Calculated properties

Nb11Pt5 (I-42m) by DFT (r2SCAN) => ρ 12.14 g/cm^3, E$_{hull}$ (compound itself excluded from the hull) 26 meV/atom, cohesive energy E$_{c}$ 6.69 eV per atom, DOS at E$_{F}$ 1.06 per eV per atom
CsSiBr$_{3}$ (R3m) by DFT (r2SCAN) => atomic volume 36.4 A^3/atom
Ni$_{3}$Pt$_{2}$AgGaTe$_{2}$ (I4mm) by DFT (r2SCAN) => formation energy per atom -0.23 eV per atom
Fe2RuTe6 (Pnnm), temperature: 300 by Boltzmann equation in PET-MAD, on a structure that the potential relaxed and DFT didn't => off-diagonal fraction κ$_{OD}$/κ$_{L}$ at 300 K (phonon Boltzmann transport, MLFF) 2 %, MLIP-BTE ratio of four-phonon to total scattering for heat-conducting modes at T = 300 K 3 %, phonon MFP at 50% of cumulative κ$_{L}$ at 300 K from the Boltzmann transport equation with an MLIP 73.5 nm, a-axis lattice thermal conductivity at 300 K (BTE, machine-learned potential) 13.60 W/m·K, b-axis lattice thermal conductivity at 300 K (machine-learned interatomic potential, phonon BTE) 13.15 W/m·K, c-axis lattice thermal conductivity at 300 K from the Boltzmann transport equation with a machine-learned potential 10.93 W/m·K